DFT results

When Bi2GeO5 (Pnma) is calculated with r²SCAN shifted to the HSE06 gap, the refractive index n along [100] at λ = 589 nm is 2.21, the RI at 589 nm (along b) is 2.29 and the refractive index for 589 nm light polarised parallel to the c-axis is 2.19.
When Ta2Si (ditantalum silicide) (I4/mcm) is calculated with DFT (r2SCAN), the rms Fermi velocity √⟨v_F²⟩ is 0.41 ×10⁶ m/s, the ω_log is 15 meV, the ħω̄_2 is 19 meV, the λ⟨(ħω)²⟩ is 150 meV², the λ-weighted median phonon energy is 15 meV and the ħω_max is 55 meV.
When the (102) surface plane of Ac1 H1 O1 (P4/nmm) is calculated with DFT (r2SCAN), the surface energy γ is 0.67 J m⁻².
When intermetallic Cs2NaBi (P6_3/mmc) (evaluated at temperature T = 300 K) is calculated with r²SCAN+rVV10, the κ_lat (a axis) is 0.66 W/(m K), the κph ∥ b is 0.66 W/(m K) and the lattice thermal conductivity along [001] is 0.63 W/(m K).
When the strontium tungsten nitride Sr3WN4 (Pmn2_1) is calculated with DFT (r2SCAN), the volume per atom is 19.4 Å³ per atom.
We ran DFT (r2SCAN) on Ba2SrTc2N6 (C2/m) and found that its hole effective mass along the b axis is 1.1 m0, its valence-band hole effective mass at an angle of 2° to a is 8.4 m0 and its effective mass of holes at 2° to the ab-plane normal is 21 m0.
When the nickel oxide Ni3O (P6_322) is calculated with DFT (r2SCAN) (remark: doubtful; without LO-TO splitting), the ω_max(Γ) is 300 cm⁻¹.
When intermetallic RuIr3 (I4/mmm) is calculated with DFT (r2SCAN), the volume-normalized absorption cross section of a small nanosphere in water (400–700 nm) is 6.7 μm²/μm³ and the volume-normalized absorption cross section of a small nanosphere in water (700–1350 nm) is 2.0 μm²/μm³.
We ran DFT (r2SCAN) on intermetallic SrZn4 (I4/mmm) and found that its imaginary part of the interband dielectric function at 3 eV is 5.0 and its imaginary part of the interband dielectric function at 5 eV is 4.3.
We ran DFT (r2SCAN) on S2 Se1 Y3 (P-3m1) and found that its volume per atom is 22.0 Å³ per atom.
We ran HSE06 + spin-orbit coupling on negative charge carriers (e⁻) in Al1 As2 Li3 Mo2 O14 (P-1) and found that its S (900 K, doping 1e+18 cm⁻³) is -794 uV/K, its S (900 K, doping 1e+19 cm⁻³) is -595 uV/K, its S (900 K, doping 1e+20 cm⁻³) is -397 uV/K and its S (900 K, doping 1e+21 cm⁻³) is -198 uV/K.
When the sodium lead vanadium chloride Na2PbVCl6 (R3) is calculated with r²SCAN + spin-orbit coupling, the m_orb(V) for M ∥ c is -0.035 μ_B and the vanadium orbital moment m_orb for S ∥ a is -0.034 μ_B.
We ran DFT (r2SCAN) on intermetallic ZrTaMn4 (R3m) and found that its maximum ρλ over the transport axes is 17.8 ×10⁻¹⁶ Ω m² and its spin polarisation of the current is 15 %.
When the praseodymium magnesium germanide Pr2MgGe2 (P4/mbm) is calculated with DFT (r2SCAN), the L* value is 75, the CIELAB red-green coordinate a* is -1, the CIE 1976 b* coordinate is 0.00 and the chroma in the CIE L*a*b* colour space is 1.
When Ge3 Si11 (R3m) (+2.4% strain along [1-100], no Poisson relaxation) is calculated with PET-OMat-S (machine-learned potential), the lowest zone-centre optic mode frequency (negative when imaginary) is 53.31 cm⁻¹.
We ran hybrid DFT (HSE06) on the (010) surface plane of C2H6K3O8P (P-1) (a half layer of K termination above H, from the bulk band edges) and found that its surface EA is -1.10 eV.